First-principles data

Zn$_3$CoF$_8$ [C2/m, #12]; PBEsol (remark: another spin order may be lower); total magnetic moment: 3.0 μB per formula unit
MgRuO$_4$ [I4$_1$/a, #88]; HSE06 (remark: another spin order may be lower); net moment per formula unit: 2.00 μB
Na2Re3Se6 [C2/c]; r²SCAN+rVV10; net moment per formula unit: 0.00 μB
IrTe$_3$ [Pca2$_1$, #29]; r²SCAN+rVV10; magnetic moment: 0.00 μB per formula unit
CsPdAgAs2 [P21/m]; r2SCAN; total spin moment: 0.00 μB per formula unit
KMnTeO$_6$ [P312, #149]; r2SCAN; net moment per formula unit: 2.00 μB
Cd$_2$IBr$_3$ [Pmn2$_1$, #31]; HSE06+D3; net magnetic moment: 0.00 μB/formula unit
Ga$_3$CrTe$_6$ [P-31m, #162]; HSE06+D3; net moment: 0.00 μB/formula unit
Mn$_3$Co$_3$S$_2$O$_4$ [C2/m, #12]; PBE (remark: another spin order may be lower); total magnetization per formula unit: 11.73 Bohr magnetons
Li$_2$CaGe [Fm-3m, #225]; r2SCAN; magnetic moment: 0.00 μB per formula unit
CaBiFeO4 [P21/c]; r²SCAN+U; net magnetic moment: 0.00 μB per formula unit
Gd2IrTe [Cmcm]; r²SCAN+rVV10 (remark: the magnetic order is undecided); net magnetic moment: 14.6 μB/formula unit
PbZnSiO$_4$ [Pna2$_1$, #33]; r2SCAN; magnetic moment per formula unit: 0.00 μB
Mg2In2S5 [P-3m1]; optB86b-vdW; magnetic moment: 0.00 μB/formula unit
SrPbRu$_2$O$_6$ [P4/mmm, #123]; LAK (remark: another spin order may be lower); magnetic moment: 4.17 μB/formula unit
Y$_5$C$_3$P [C2/m, #12]; r2SCAN (remark: the magnetic order is undecided); total spin moment per formula unit: 0.97 μB
MnCo2Ge [Fm-3m]; r2SCAN; total magnetic moment per formula unit: 5.02 μB
AuNiF$_6$ [R-3, #148]; MS0; magnetic moment: 1.00 μB/formula unit
Ag2MnTe3 [Imm2]; r2SCAN; net moment per formula unit: 3.37 μB
CsRbSc$_4$Hf$_6$N$_{12}$ [Pmma, #51]; r2SCAN; total magnetic moment: 0.00 μB per formula unit
Te$_2$SeO$_7$ [Pmn2$_1$, #31]; r²SCAN+D4; net magnetic moment: 0.00 μB/formula unit
NiMn$_3$O$_8$ [R-3m, #166]; r²SCAN+U+rVV10; net magnetic moment: 9.0 μB/formula unit
CaZrSe2 [P63/mmc]; r2SCAN; total magnetic moment: 0.00 μB per formula unit
Ca5NbN5 [Pbcm]; r2SCAN; magnetic moment: 0.00 μB per formula unit
W$_4$NiP [P4/mcc, #124]; r2SCAN; total magnetic moment: 0.00 μB per formula unit
MnPdPt$_2$Ni$_4$ [Pmm2, #25]; PBE (remark: another spin order may be lower); total spin moment: 6.94 μB per formula unit
Na$_5$Ni$_9$O$_{16}$ [P2/m, #10]; r2SCAN; magnetic moment: 4.98 μB/formula unit
Fe7Co [P4/mmm]; rSCAN; total magnetic moment per formula unit: 20.07 μB
LiUO$_3$ [R3c, #161]; r²SCAN+U; net moment: 0.00 μB/formula unit
Fe3GaTl2 [P4/mmm]; MS-PBEl (remark: doubtful; another spin order may be lower); net magnetic moment: 6.93 μB/formula unit
FeCo2Ni [P4/mmm]; PBEsol+SOC; net moment: 6.40 μB/formula unit
LiTi$_2$O$_4$ [P-1, #2]; r²SCAN+U (remark: the magnetic order is undecided); total spin moment: 0.00 μB per formula unit